Calculated properties

1. orthorhombic rubidium yttrium oxide Rb₅YO₄ (Pbca): DFT-r2SCAN bulk modulus K 29 GPa
2. orthorhombic CaAg₁₀Al₂ intermetallic (Fmmm): DFT-r2SCAN bulk modulus K 90 GPa
3. YPtZn11 (C2/m): DFT-r2SCAN bulk modulus K 104 GPa
4. orthorhombic Ta₂Rh₃ intermetallic (Fdd2): DFT-PBEsol bulk modulus K 262 GPa
5. orthorhombic Cs₂PdBi₂ intermetallic (Cmcm): r2SCAN+rVV10 bulk modulus K 17 GPa
6. hexagonal VWPt₆ intermetallic (P6̄m2): DFT-r2SCAN bulk modulus K 277 GPa
7. monoclinic zirconium sulfide Zr₅S₈ (C2/m): DFT-r2SCAN bulk modulus K 69 GPa
8. orthorhombic copper magnesium indium sulfide CuMg₂InS₄ (Pmn2₁): DFT-r2SCAN bulk modulus K 65 GPa
9. orthorhombic rhodium zinc boride Rh₅ZnB₂ (Immm): DFT-r2SCAN bulk modulus K 230 GPa
10. orthorhombic Rb₄P₂₁I (Cmcm): r2SCAN+rVV10 bulk modulus K 20 GPa
11. cubic Pt₇Ag intermetallic (Fm3̄m): EAM (force field) bulk modulus K 273 GPa
12. rhombohedral Ta₃W₂Ni₄ intermetallic (R3̄m): DFT-r2SCAN bulk modulus K 253 GPa